Calculated properties

LuNiGa (P$\bar{6}$m2), constrained to the LaNiGa lattice / AM05 / near-Fermi-level density of states (DOS, window half-width ≈ 0.2 eV): 0.793 states/eV per atom / Fermi-surface average of v$_{F}$: 5.050 10⁵ m/s / largest atomic spin magnetic moment: 0.000 μB
Y$_{4}$InTe$_{3}$ (Cmmm) / r²SCAN+rVV10 / N(E$_{F}$) with SOC: 0.39 per eV per atom
Al2S3 (Cm) / DFT-PBEsol (remark: doubtful) / directionally averaged hole effective mass (harmonic mean): 1.080 m_0
HfTaC (Pnma) / revTPSS / total magnetic moment per atom: 0.0 Bohr magnetons per atom
NaNdSe2 (R-3m), (10-14) surface, ending in NaNdSe2 over NaNdSe2 / r²SCAN+rVV10 / specific surface energy: 0.5 J/m²
NiPd$_{4}$Pt$_{4}$ (I4/mmm) / DFT (r2SCAN) / calculated band gap: 0.0 eV
Cu$_{15}$Au$_{4}$Ge (P4/mmm) / DFT (r2SCAN) / unscreened free-carrier plasma energy ħω_p: 7.15 eV / lowest principal unscreened plasma frequency: 6.64 eV / plasmonic FOM (−Re ε/Im ε) at 633 nm: 1.2 / solar absorptance at zero transmittance: 22 % / visible light transmittance of a 10 nm film: 36 % / spectral width of the indefinite-permittivity range: 0.00 eV
MgHgSe$_{2}$ (Pmn2$_{1}$) / DFT (r2SCAN) / NLO coefficient d$_{powder}$: 23.7 pm/V / maximum SHG coefficient d for parallel pump and harmonic polarizations: 46.2 pm/V / Miller's rule coefficient Δ: 0.129 pm/V
KAgPdF$_{6}$ (P312) / r²SCAN shifted to the HSE06 gap / n$_{o}$(589 nm): 1.89 / refractive index along the c axis at 589 nm: 1.60
TiSiO$_{4}$ (I$\bar{4}$) / rigid-ion Morse (force field) / G$_{Hill}$: 34.40 GPa / Hill-averaged Young's modulus: 93.33 GPa / elastic constant C$_{11}$: 132.7 GPa / elastic constant C$_{12}$: 96.51 GPa / elastic constant C$_{44}$: 52.79 GPa / Poisson's ratio (Hill): 0.357
Mo$_{2}$RuAl$_{9}$ (P312) / hybrid DFT (HSE06) / enthalpy of formation: -0.3 eV per atom
C$_{18}$H$_{13}$ClN$_{2}$O$_{2}$ (P$\bar{1}$) / r²SCAN + spin-orbit coupling / spin splitting of the valence band: 0.00 meV / valence-band spin-splitting strength α$_{v}$: 0.00 eV Å / spin splitting of the conduction band: 0.00 meV / conduction band spin splitting parameter α$_{c}$: 0.00 eV Å
fcc Pd (100)/cubic TaN (100) stack, fit 2 / r²SCAN+rVV10 / W$_{sep}$: 3.57 J/m² / smallest cross-interface atomic separation: 2.38 angstrom / contact potential V$_{c}$: 2.12 eV
SrMg2F6 (P-31m) / r²SCAN shifted to the HSE06 gap / n(0): 1.38 / optical permittivity ε$_{opt}$: 1.91 / 589 nm refractive index: 1.39 / double refraction at long wavelengths: 0.000 / birefringence (λ = 589 nm): 0.000 / Abbe value: 120
Ba$_{3}$SrTi$_{4}$O$_{12}$ (I4mm), migration of the barium vacancy, ion charge: 2, path: the easiest / r²SCAN on a learned potential's paths / activation barrier for hopping: 4.46 eV
SrHOCl (P6$_{3}$mc) / r²SCAN+D3(BJ) / frequency of the lowest Γ-point optical mode (negative values denote imaginary frequencies): 49.62 cm-1 / average ε$_{∞}$: 2.655 / polarization-averaged long-wavelength refractive index: 1.629 / refractive index difference n$_{e}$ − n$_{o}$: -0.018